Computed values

In4Sb3Se (Pmm2)
functional: HSE06 hybrid DFT
unit-cell volume (8 atoms): 220.1 Å³

Hf4C2N (C2/m)
functional: r2SCAN meta-GGA
unit-cell volume (Z = 2): 194.2 Å³
volume per atom: 13.87 Å³

ZnMgO2 (Pmn2_1)
functional: PET-OMAD-S (machine-learned potential)
unit-cell volume (8 atoms): 94.91 Å³

BeCd3SeTe3 (P3m1)
functional: PET-OMAD-S+D3(BJ) (machine-learned potential)
unit-cell volume: 227.8 Å³
number of formula units Z: 1

Al5PAsSb3 (R3m)
functional: r2SCAN meta-GGA
unit-cell volume (hexagonal axes): 786.6 Å³
number of atoms in the cell: 30

TiGeNbTe4 (Cm)
functional: r2SCAN+rVV10
unit-cell volume (14 atoms): 365.7 Å³

VO2F·H2O (P2_1)
functional: r2SCAN+rVV10
unit-cell volume (14 atoms): 131.2 Å³

CuAu-ordered GaInP2
functional: B3LYP
unit-cell volume: 95.48 Å³
number of atoms in the cell: 4
volume per atom: 23.87 Å³

CdTlO2Cl (Pmmn)
functional: rev-vdW-DF2
unit-cell volume: 193.2 Å³
number of formula units Z: 2

Cu2HgSbS4 (I-42m)
functional: WC
unit-cell volume: 345.3 Å³
number of atoms in the cell: 16

In2IrBa (Cmcm)
functional: r2SCAN+D3(BJ)-ATM
unit-cell volume (Z = 4): 412.8 Å³

IrCoSi2 (P4/mmm)
functional: DFT (PBEsol)
unit-cell volume (4 atoms): 47.04 Å³
volume per atom: 11.76 Å³